Calculated properties

lithium oxalate in Pnnm by DFT-HSE06 → calculated least direct gap 5.86 eV, density 1.95 g/cm³
InGaSiS$_4$ in I-4 by DFT-r2SCAN → volume 25.8 Å³/atom